Computed values

With r2SCAN, we obtain for marcasite-type RuP2 a volume of the conventional unit cell of 87.48 Å³ and a number of formula units Z of 2. With PBE, we obtain for TiHfS4 (I41/amd) a unit-cell volume (24 atoms) of 534.5 Å³. Calculations on ZnAlPS (R3m) with PET-OMAD-S (machine-learned potential) yield a unit-cell volume (hexagonal axes) of 237.9 Å³ and a number of formula units Z of 3. With r2SCAN+SOC, we obtain for Ta2GeP (Pc) a unit cell volume of 133.3 Å³, a number of formula units Z of 2 and a volume per atom of 16.67 Å³. With r2SCAN, we obtain for Zn3Ta2Hf4C3 (C2/c) a unit-cell volume (48 atoms) of 742.6 Å³. Calculations on rock-salt YSb with SevenNet-0 (machine-learned potential) yield a volume of the conventional unit cell (Z = 4) of 240.5 Å³ and a volume per atom of 30.06 Å³. Calculations on rock-salt AlP (Fm-3m) with GFN1-xTB (tight binding) yield a cell volume V of 138.9 Å³ and a number of atoms in the cell of 8. With r2SCAN, we obtain for Bi3Sn3La10 (P-62m) a conventional cell volume of 556.6 Å³, a number of formula units Z of 1 and a volume per atom of 34.79 Å³. Calculations on In3Ru6TaZr2 (Cmmm) with HSE12 yield a conventional cell volume (Z = 2) of 392.4 Å³. Calculations on TiO2(B) (C2/m) with GFN1-xTB (tight binding) yield a volume of the unit cell of 253.8 Å³, a number of atoms in the cell of 24 and a volume per atom of 10.57 Å³. Calculations on Zn2ScSb (I4/mmm) with r2SCAN+SOC yield a volume of the conventional unit cell of 154.8 Å³ and a number of formula units Z of 2. Calculations on AgCo (P4/nmm) with EAM (force field) yield a volume of the conventional unit cell (4 atoms) of 56.90 Å³. Calculations on SnSiSe (P4/nmm) with PBEsol yield a cell volume of 129.7 Å³ and a number of atoms in the cell of 6. With r2SCAN+rVV10, we obtain for Tl4Sr5I2 (I4/mmm) a unit cell volume (Z = 2) of 756.6 Å³ and a volume per atom of 34.39 Å³. With PBE+D3(BJ), we obtain for Bi2Te3-type In2Te3 a unit cell volume (hexagonal axes, Z = 3) of 449.7 Å³ and a volume per atom of 29.98 Å³. With LDA, we obtain for Pt3TeSSe4 (Cm) a unit-cell volume (18 atoms) of 365.4 Å³. With r2SCAN, we obtain for NiVSi (F-43m) a unit cell volume of 161.7 Å³ and a number of formula units Z of 4. With r2SCAN, we obtain for Be2Cu2Ni (I4/mmm) a cell volume (Z = 2) of 95.80 Å³. Calculations on Sb2SiS5 (P21/c) with r2SCAN+rVV10 yield a unit cell volume of 823.0 Å³ and a number of formula units Z of 4. With r2SCAN+D3(BJ), we obtain for rhombohedral Sb2Te3 a unit cell volume (hexagonal axes) of 491.0 Å³ and a number of formula units Z of 3. Calculations on Be2MgAs2 (P-3m1) with PET-OMAD-S (machine-learned potential) yield a unit cell volume (5 atoms) of 78.60 Å³ and a volume per atom of 15.72 Å³. With HSE06, we obtain for Mg2CaS3 (Immm) a conventional cell volume of 232.9 Å³ and a number of formula units Z of 2. Calculations on Bi2Cd2O4BrCl (Pm) with MACE-MPA-0+D3(BJ) (machine-learned potential) yield a conventional cell volume of 196.2 Å³ and a number of formula units Z of 1. Calculations on W4VNb5 (P4/mmm) with r2SCAN yield a volume of the conventional unit cell of 167.3 Å³ and a number of atoms in the cell of 10.